Computed values

At the r2SCAN level, ZrPd2Zn2 in C2/m shows an energy of formation of -0.55 eV/atom.
According to PBEsol, SnNi2Se2S in C2/m has an energy of formation of -0.37 eV/atom.
According to r2SCAN, Pd5Pt6Bi in Immm has an energy of formation of -0.05 eV/atom.
According to vdW-DF2, Sn3Pb3Si4Ge2 in Cm (remark: doubtful: it includes the strain energy of another functional's geometry) has an energy of formation of 0.29 eV/atom.
According to rMS-RPBEl, K2HgTe in Fm-3m has an energy of formation of -0.78 eV/atom.
At the r2SCAN level, PbPt4Rh3O8 in R-3m shows an energy of formation of -0.61 eV/atom.
According to r2SCAN, Mn2WGa in Fm-3m has an energy of formation of 0.01 eV/atom.
According to HSE06, BaAl4Ge2Si in P4/mmm (remark: doubtful: it includes the strain energy of another functional's geometry) has an energy of formation of -0.18 eV/atom.